| Formula | Symmetry | Method | Remark | Result |
|---|---|---|---|---|
| PdNi3Si4 | Pm | GFN1-xTB (tight binding) | doubtful: it relaxed to a cell whose proportions differ from the given one's by over 8% | conventional cell volume 114.9 Å³; number of formula units Z 1 |
| Mn1 Na1 Ni1 O4 | P21/m | r²SCAN+U | - | conventional cell volume 158.3 Å³; number of formula units Z 2 |
| Ag1 Au1 Pd2 Sc2 | Amm2 | PBEsol | - | conventional cell volume (12 atoms) 205.4 Å³ |
| Rb2Sr8Si3S5 | Fmm2 | r2SCAN | - | conventional cell volume (Z = 4) 2275 Å³ |
| γ-Ge3N4 | Fd-3m | r2SCAN | - | conventional cell volume (56 atoms) 556.2 Å³; volume per atom 9.932 Å³ |
| Ru3Ni5 | Cmmm | PBEsol | - | conventional cell volume 184.6 Å³; number of formula units Z 2 |
| Al1 Hf1 Ni1 Pd1 | F-43m | MACE-MPA-0 (machine-learned potential) | - | conventional cell volume (16 atoms) 246.8 Å³ |
| ordered LaZnAl0.5Ga0.5 | Cm | PBEsol | - | conventional cell volume 262.1 Å³; number of atoms in the cell 12 |
| C4 Hf1 Si2 W1 | P3m1 | HISS | - | conventional cell volume 96.82 Å³; number of atoms in the cell 8 |
| Co2 P2 Zr1 | P-3m1 | MACE-MPA-0 (machine-learned potential) | - | conventional cell volume (5 atoms) 70.51 Å³ |
| Al1 Cd2 Li1 Se4 | I-4 | SevenNet-l3i5 (machine-learned potential) | - | conventional cell volume (16 atoms) 425.5 Å³; volume per atom 26.59 Å³ |
| Mo3 Re1 S8 | Pmm2 | PBE+D3(BJ) | - | conventional cell volume (Z = 1) 205.8 Å³; volume per atom 17.15 Å³ |
| Ga1 In3 P2 Sb2 | Cm | WC | - | conventional cell volume 459.3 Å³; number of formula units Z 2; volume per atom 28.70 Å³ |
| Ag2 Cd1 Se2 Si1 Te2 | C2 | r2SCAN | - | conventional cell volume 455.4 Å³; number of formula units Z 2 |
| Bi1 O2 | P6/mmm | r2SCAN | - | conventional cell volume (12 atoms) 396.2 Å³; volume per atom 33.02 Å³ |
| columbite CaNb2O6 | - | PET-MAD-S 1.6+D3(BJ) (machine-learned potential) | - | conventional cell volume 444.8 Å³; number of atoms in the cell 36 |
| Cr2 Pd9 Sb1 | P4/mmm | r2SCAN | - | conventional cell volume (12 atoms) 183.0 Å³ |
| SrO | P63/mmc | HSE06 | - | conventional cell volume 204.4 Å³; number of formula units Z 6 |
| Fe2Co3Ni2 | R3m | PBEsol | - | conventional cell volume (hexagonal axes, 21 atoms) 223.0 Å³ |
| Ti2NbCuAl4 | Pmmm | PBEsol | - | conventional cell volume 121.6 Å³; number of formula units Z 1 |
| Al2 In1 N3 | P3m1 | r2SCAN | - | conventional cell volume (Z = 1) 72.35 Å³; volume per atom 12.06 Å³ |
| ordered HgSe0.75Te0.25 | R3m | PET-OMat-S (machine-learned potential) | - | conventional cell volume (hexagonal axes) 776.2 Å³; number of atoms in the cell 24 |
| As2 In4 N1 P1 | I-4 | r2SCAN | - | conventional cell volume (16 atoms) 383.1 Å³ |
| ordered Ga1.5Al0.5NAs | Cmm2 | PET-OMAD-S (machine-learned potential) | - | conventional cell volume 259.9 Å³; number of atoms in the cell 16; volume per atom 16.24 Å³ |